Simulation summary

r2SCAN gives hexagonal Cu₆SrSb₄ (P-6) a cell volume V of 207.5 Å³, a number of formula units Z of 1 and a volume per atom of 18.86 Å³.
HSE06 predicts that cubic Pb₆SiO₈ (F-43m) has a conventional cell volume of 1217 Å³ and a number of atoms in the cell of 60.
r2SCAN+rVV10 gives tetragonal GaNi₄Y₂Ge₃ (P-4m2) a volume of the unit cell of 156.0 Å³, a number of formula units Z of 1 and a volume per atom of 15.60 Å³.
r2SCAN+rVV10 gives orthorhombic GaI (Cmcm) a unit cell volume of 277.7 Å³ and a number of formula units Z of 4.
SCAN gives Pb2O3 (P21/c) a conventional cell volume (Z = 4) of 310.6 Å³ and a volume per atom of 15.53 Å³.
optB86b-vdW gives tetragonal Al₆WNb (P4/mmm) a conventional cell volume of 123.6 Å³ and a number of atoms in the cell of 8.
r2SCAN predicts that hexagonal IrThP (P6₃/mmc) has a cell volume V of 119.8 Å³ and a number of formula units Z of 2.
r2SCAN gives WMo2N3 (C2/m) a unit cell volume (Z = 12) of 789.8 Å³.